Calculated properties

With DFT (PBEsol), we obtain for BeZn<sub>2</sub>Se<sub>3</sub> (beryllium zinc selenide) (#44) a unit cell volume of 244.5 Å³, a number of formula units Z of 2 and a volume per atom of 20.38 Å³.
Calculations on CsHgScTe<sub>3</sub> (cesium mercury scandium telluride) (#63) with r2SCAN+rVV10 yield a unit cell volume (24 atoms) of 834.7 Å³.
With MS1, we obtain for BeO (beryllium oxide) (#87) a unit cell volume (16 atoms) of 128.0 Å³.
With r2SCAN+D3(BJ), we obtain for Cu2S (C2/m) (remark: doubtful) a unit cell volume of 169.7 Å³ and a number of atoms in the cell of 12.
With vdW-DF3-opt2, we obtain for CsKPbF6 (P3m1) a unit cell volume of 161.5 Å³ and a number of formula units Z of 1.
Calculations on Li2TeO4 (C2/c) with DFT (r2SCAN) yield a unit cell volume (28 atoms) of 301.6 Å³.
With DFT (r2SCAN), we obtain for RhIrO<sub>4</sub> (rhodium iridium oxide) (#109) a unit cell volume (Z = 4) of 251.8 Å³ and a volume per atom of 10.49 Å³.
With hybrid DFT (HSE06), we obtain for Li<sub>5</sub>CaMgBi<sub>3</sub> intermetallic (#8) a unit cell volume (Z = 2) of 492.8 Å³.
Calculations on Zr3TiMoC4 (Cm) with MACE-MPA-0 (machine-learned potential) yield a unit cell volume of 237.6 Å³ and a number of formula units Z of 2.
Calculations on Sc<sub>5</sub>Se<sub>6</sub>S<sub>2</sub> (#212) with r2SCAN+rVV10 yield a unit cell volume (Z = 4) of 1237 Å³ and a volume per atom of 23.78 Å³.
Calculations on Hf<sub>2</sub>TiN<sub>2</sub>O (#139) with SevenNet-0 (machine-learned potential) yield a unit cell volume (12 atoms) of 134.6 Å³.
With PET-OMat-S (machine-learned potential), we obtain for pyrophanite (MnTiO<sub>3</sub>) a unit cell volume (hexagonal axes) of 338.4 Å³ and a number of formula units Z of 6.
Calculations on ThMo<sub>2</sub>O<sub>8</sub> (thorium molybdenum oxide) (#124) with DFT (r2SCAN) yield a unit cell volume (44 atoms) of 818.8 Å³.
Calculations on AgCu intermetallic (#221) with vdW-DF-cx yield a unit cell volume of 28.58 Å³, a number of atoms in the cell of 2 and a volume per atom of 14.29 Å³.
Calculations on Lu5Pd2Sb (I4/mcm) with DFT (r2SCAN) yield a unit cell volume of 758.7 Å³ and a number of atoms in the cell of 32.
Calculations on InGaAlP<sub>3</sub> (indium gallium aluminum phosphide) (#25) with DFT (PBEsol) yield a unit cell volume of 262.5 Å³ and a number of formula units Z of 2.
Calculations on YCu<sub>4</sub>Ga intermetallic (#216) with DFT (r2SCAN) yield a unit cell volume of 350.2 Å³, a number of atoms in the cell of 24 and a volume per atom of 14.59 Å³.
With PET-OMAD-S (machine-learned potential), we obtain for WPd<sub>3</sub> intermetallic (#139) a unit cell volume (Z = 2) of 116.2 Å³.
Calculations on GaAlO<sub>3</sub> (gallium aluminum oxide) (#8) with DFT-LDA yield a unit cell volume (Z = 4) of 195.0 Å³.
With DFT (r2SCAN), we obtain for Ca<sub>2</sub>Ir<sub>3</sub>Pt<sub>3</sub>B<sub>4</sub> (calcium iridium platinum boride) (#191) a unit cell volume (Z = 1) of 164.0 Å³.
Calculations on In<sub>4</sub>SnBi<sub>4</sub> intermetallic (#87) with r2SCAN+rVV10 yield a unit cell volume of 516.6 Å³ and a number of atoms in the cell of 18.
Calculations on In<sub>4</sub>SbAs<sub>3</sub> (#215) with DFT (PBE) yield a unit cell volume (8 atoms) of 250.2 Å³.
With DFT (r2SCAN), we obtain for SrPdNi intermetallic (#74) a unit cell volume of 221.1 Å³ and a number of atoms in the cell of 12.
With DFT (r2SCAN), we obtain for Ba3Pd2 (R-3) a unit cell volume (hexagonal axes) of 1608 Å³ and a number of formula units Z of 9.
With DFT (PBE), we obtain for 2H-GaCuO<sub>2</sub> a unit cell volume (8 atoms) of 90.99 Å³.
Calculations on Ni<sub>2</sub>GeSi (#25) with DFT (PBE) yield a unit cell volume (4 atoms) of 50.26 Å³.
With r2SCAN+D3(BJ)-ATM, we obtain for Pt<sub>3</sub>Ag intermetallic (#65) a unit cell volume (8 atoms) of 124.0 Å³.
With DFT (PBE), we obtain for V<sub>3</sub>NiAl<sub>2</sub>C (vanadium nickel aluminum carbide) (#227) a unit cell volume (Z = 16) of 1352 Å³ and a volume per atom of 12.07 Å³.
With hybrid DFT (HSE06), we obtain for Hf<sub>4</sub>TiC<sub>5</sub> (hafnium titanium carbide) (#166) a unit cell volume (hexagonal axes, 30 atoms) of 360.2 Å³.
Calculations on RbNa<sub>3</sub>Mg<sub>4</sub>F<sub>12</sub> (rubidium sodium magnesium fluoride) (#26) with DFT (r2SCAN) yield a unit cell volume (40 atoms) of 474.8 Å³.
With r2SCAN+rVV10, we obtain for CsScTe<sub>2</sub> (cesium scandium telluride) (#194) a unit cell volume (8 atoms) of 282.8 Å³.
With DFT (PBE), we obtain for CdCoO<sub>2</sub> (cadmium cobalt oxide) (#123) (remark: not the ground state) a unit cell volume of 47.61 Å³, a number of atoms in the cell of 4 and a volume per atom of 11.90 Å³.